Computed values

| Compound | Symmetry | Functional | Remark | B/G | Longitudinal wave speed cL [km/s] | S-wave velocity VS [km/s] | Mean sound speed [km/s] | θ_Debye [K] | Minimum lattice thermal conductivity κ_min [W m⁻¹ K⁻¹] |
|---|---|---|---|---|---|---|---|---|---|
| Au2Pd3Ta | No. 65 | DFT-r2SCAN | metallic, and in good metals electrons carry most of the heat | 2.76 | 4.29 | 2.12 | 2.38 | 281 | 0.75 |
| Al3Pd2Sc | No. 191 | DFT-r2SCAN | metallic, and in good metals electrons carry most of the heat | 1.74 | 6.32 | 3.60 | 4.00 | 467 | 1.2 |
| Ni7Fe5 | No. 12 | DFT-r2SCAN | metallic, and in good metals electrons carry most of the heat | 2.62 | 5.86 | 2.95 | 3.30 | 441 | 1.3 |
| VSnSbO6 | No. 102 | r²SCAN+U | - | 2.15 | 7.46 | 3.99 | 4.46 | 590 | 1.7 |
| IrY4TeSe2 | No. 10 | r²SCAN+rVV10 | metallic, and in good metals electrons carry most of the heat | 1.83 | 4.21 | 2.36 | 2.63 | 266 | 0.57 |
| PtTm2 | No. 62 | DFT-r2SCAN | metallic, and in good metals electrons carry most of the heat | 2.97 | 3.09 | 1.49 | 1.67 | 174 | 0.41 |
| Al2InN3 | No. 36 | DFT-r2SCAN | - | 1.80 | 8.12 | 4.59 | 5.10 | 666 | 1.9 |
| La3Pd4Si2 | C2/m | DFT-r2SCAN | metallic, and in good metals electrons carry most of the heat | 4.19 | 4.06 | 1.73 | 1.95 | 206 | 0.52 |